Ba4Te2I3 (P-3m1) by r2SCAN+rVV10 → E_hull 50 meV per atom, atomisation energy per atom 3.99 eV per atom, DOS at E_F 0.21 per eV per atom, bare electronic specific heat coefficient γ 4.41 mJ/(mol K²), D_calc 4.84 g/cm^3, DFT+SOC formation energy -1.948 eV per atom
Fe12Y2As7 (P-6, no. 174) by r²SCAN → E_hull 99 meV per atom, atomisation energy per atom 4.32 eV per atom, DOS at E_F 0.52 per eV per atom, bare electronic specific heat coefficient γ 25.8 mJ/(mol K²), D_calc 7.29 g/cm^3
Ga2ZnCu4Sc (R-3m, no. 166) by r²SCAN → E_hull 92 meV per atom, atomisation energy per atom 3.55 eV per atom, DOS at E_F 0.43 per eV per atom, bare electronic specific heat coefficient γ 8.08 mJ/(mol K²), D_calc 7.45 g/cm^3
InAg2Sc8 (C2/m, no. 12) by r²SCAN → E_hull 58 meV per atom, atomisation energy per atom 3.86 eV per atom, DOS at E_F 0.75 per eV per atom, bare electronic specific heat coefficient γ 19.5 mJ/(mol K²), D_calc 4.58 g/cm^3
InRuLa2 (Amm2, no. 38) by r²SCAN → E_hull 69 meV per atom, atomisation energy per atom 4.57 eV per atom, DOS at E_F 0.68 per eV per atom, bare electronic specific heat coefficient γ 6.40 mJ/(mol K²), D_calc 7.35 g/cm^3
Pd2RhNb (I4/mmm, no. 139) by r²SCAN → E_hull 66 meV per atom, atomisation energy per atom 5.44 eV per atom, DOS at E_F 0.46 per eV per atom, bare electronic specific heat coefficient γ 4.32 mJ/(mol K²), D_calc 11.29 g/cm^3
InRh4Mg2Ge (P4/mmm, no. 123) by r²SCAN → E_hull 0.0 meV per atom, atomisation energy per atom 4.58 eV per atom, DOS at E_F 0.20 per eV per atom, bare electronic specific heat coefficient γ 3.76 mJ/(mol K²), D_calc 9.15 g/cm^3
Hf3Rh4Si4 (Immm) by r²SCAN → E_hull 26 meV per atom, atomisation energy per atom 6.46 eV per atom, DOS at E_F 0.45 per eV per atom, bare electronic specific heat coefficient γ 11.8 mJ/(mol K²), D_calc 10.41 g/cm^3, DFT+SOC formation energy -1.043 eV per atom
BiPd4Sr2Sb3 (P-4m2, no. 115) by r²SCAN → E_hull 0.0 meV per atom, atomisation energy per atom 3.78 eV per atom, DOS at E_F 0.39 per eV per atom, bare electronic specific heat coefficient γ 9.2 mJ/(mol K²), D_calc 8.15 g/cm^3, DFT+SOC formation energy -0.774 eV per atom
Mo4VTa5 (P4/mmm, no. 123) by r²SCAN → E_hull 29 meV per atom, atomisation energy per atom 6.86 eV per atom, DOS at E_F 0.75 per eV per atom, bare electronic specific heat coefficient γ 17.7 mJ/(mol K²), D_calc 13.41 g/cm^3, DFT+SOC formation energy -0.166 eV per atom
SnPbFr (P4/nmm, no. 129) by r²SCAN → E_hull 31 meV per atom, DOS at E_F 0.23 per eV per atom, bare electronic specific heat coefficient γ 1.65 mJ/(mol K²), D_calc 7.00 g/cm^3, DFT+SOC formation energy -0.265 eV per atom
MgSc3N (C2/m, no. 12) by r²SCAN → E_hull 63 meV per atom, atomisation energy per atom 4.55 eV per atom, DOS at E_F 0.75 per eV per atom, bare electronic specific heat coefficient γ 8.85 mJ/(mol K²), D_calc 3.03 g/cm^3
CuNiHf (I4mm, no. 107) by r²SCAN → E_hull 45 meV per atom, atomisation energy per atom 5.30 eV per atom, DOS at E_F 0.37 per eV per atom, bare electronic specific heat coefficient γ 2.61 mJ/(mol K²), D_calc 11.59 g/cm^3, DFT+SOC formation energy -0.336 eV per atom
Ga3RuSc3Si2 (P-62m, no. 189) by r²SCAN → E_hull 36 meV per atom, atomisation energy per atom 4.76 eV per atom, DOS at E_F 0.23 per eV per atom, bare electronic specific heat coefficient γ 4.95 mJ/(mol K²), D_calc 5.48 g/cm^3
In3Ta4Y2C3 (C2/c, no. 15) by r²SCAN → E_hull 92 meV per atom, atomisation energy per atom 6.43 eV per atom, DOS at E_F 0.39 per eV per atom, bare electronic specific heat coefficient γ 11.2 mJ/(mol K²), D_calc 10.25 g/cm^3, DFT+SOC formation energy -0.590 eV per atom
La3RhZn (C2/m) by r²SCAN → E_hull 49 meV per atom, atomisation energy per atom 4.20 eV per atom, DOS at E_F 0.71 per eV per atom, bare electronic specific heat coefficient γ 8.35 mJ/(mol K²), D_calc 6.91 g/cm^3
AuAg2Pt (C2/m, no. 12) by r²SCAN → E_hull 29 meV per atom, atomisation energy per atom 3.76 eV per atom, DOS at E_F 0.34 per eV per atom, bare electronic specific heat coefficient γ 3.24 mJ/(mol K²), D_calc 15.14 g/cm^3, DFT+SOC formation energy -0.043 eV per atom
CaAu5In (I-4m2) by r²SCAN → E_hull 0.0 meV per atom, atomisation energy per atom 3.55 eV per atom, DOS at E_F 0.31 per eV per atom, bare electronic specific heat coefficient γ 5.04 mJ/(mol K²), D_calc 13.48 g/cm^3, DFT+SOC formation energy -0.468 eV per atom
CuAgPS4 (I-4, no. 82) by r²SCAN → E_hull 23 meV per atom, atomisation energy per atom 3.40 eV per atom, DOS at E_F 0.66 per eV per atom, bare electronic specific heat coefficient γ 10.85 mJ/(mol K²), D_calc 3.63 g/cm^3
RuMnSi2 (Pmma, no. 51) by r²SCAN → E_hull 141 meV per atom, atomisation energy per atom 5.10 eV per atom, DOS at E_F 0.41 per eV per atom, bare electronic specific heat coefficient γ 3.88 mJ/(mol K²), D_calc 7.62 g/cm^3
MnAgI4 (I-4, no. 82) by r2SCAN+U+rVV10 → E_hull 104 meV per atom, DOS at E_F 0.68 per eV per atom, bare electronic specific heat coefficient γ 9.66 mJ/(mol K²), D_calc 5.09 g/cm^3, DFT+SOC formation energy -0.411 eV per atom
AuMo4V5 (P4/mmm, no. 123) by r²SCAN → E_hull 34 meV per atom, atomisation energy per atom 5.03 eV per atom, DOS at E_F 0.64 per eV per atom, bare electronic specific heat coefficient γ 15.1 mJ/(mol K²), D_calc 9.48 g/cm^3, DFT+SOC formation energy -0.108 eV per atom
NpNiRbS3 (P2_1/m, no. 11) by r2SCAN+rVV10 → E_hull 12 meV per atom, atomisation energy per atom 4.76 eV per atom, DOS at E_F 0.23 per eV per atom, bare electronic specific heat coefficient γ 3.30 mJ/(mol K²), D_calc 5.14 g/cm^3, DFT+SOC formation energy -1.437 eV per atom
In3PdBa (Cmcm, no. 63) by r²SCAN → E_hull 2 meV per atom, atomisation energy per atom 3.30 eV per atom, DOS at E_F 0.36 per eV per atom, bare electronic specific heat coefficient γ 4.25 mJ/(mol K²), D_calc 7.21 g/cm^3
Zn4Ag2Sr3 (C2/m, no. 12) by r²SCAN → E_hull 14 meV per atom, atomisation energy per atom 2.15 eV per atom, DOS at E_F 0.66 per eV per atom, bare electronic specific heat coefficient γ 14.04 mJ/(mol K²), D_calc 5.31 g/cm^3
Zr4HfMg2 (Cmmm, no. 65) by r²SCAN → E_hull 99 meV per atom, atomisation energy per atom 4.58 eV per atom, DOS at E_F 1.00 per eV per atom, bare electronic specific heat coefficient γ 16.59 mJ/(mol K²), D_calc 5.97 g/cm^3, DFT+SOC formation energy 0.071 eV per atom
Zn5Cu2Rh (I4/mmm, no. 139) by r²SCAN → E_hull 9 meV per atom, atomisation energy per atom 2.81 eV per atom, DOS at E_F 0.26 per eV per atom, bare electronic specific heat coefficient γ 4.88 mJ/(mol K²), D_calc 8.93 g/cm^3
V3CoNi2 (P4/mmm) by r²SCAN → E_hull 59 meV per atom, atomisation energy per atom 4.81 eV per atom, DOS at E_F 0.95 per eV per atom, bare electronic specific heat coefficient γ 13.38 mJ/(mol K²), D_calc 7.85 g/cm^3
Ti2Ni3Cu2 (C2/m) by r²SCAN → E_hull 19 meV per atom, atomisation energy per atom 4.76 eV per atom, DOS at E_F 0.44 per eV per atom, bare electronic specific heat coefficient γ 7.28 mJ/(mol K²), D_calc 7.81 g/cm^3
ScPS (P4/nmm, no. 129) by r²SCAN → E_hull 45 meV per atom, atomisation energy per atom 5.01 eV per atom, DOS at E_F 0.09 per eV per atom, bare electronic specific heat coefficient γ 0.63 mJ/(mol K²), D_calc 3.59 g/cm^3
Ba2Au4Ge5 (Fmmm) by r²SCAN → E_hull 135 meV per atom, atomisation energy per atom 3.73 eV per atom, DOS at E_F 0.50 per eV per atom, bare electronic specific heat coefficient γ 13.0 mJ/(mol K²), D_calc 9.27 g/cm^3, DFT+SOC formation energy -0.365 eV per atom
ScMgCu2 (P63/mmc) by r²SCAN → E_hull 26 meV per atom, atomisation energy per atom 3.56 eV per atom, DOS at E_F 0.68 per eV per atom, bare electronic specific heat coefficient γ 6.40 mJ/(mol K²), D_calc 4.93 g/cm^3